When monoclinic NiLiRb2F6 [C2/m] is calculated with r²SCAN+U (remark: the magnetic order is undecided), the net moment is 0.1 μB per atom.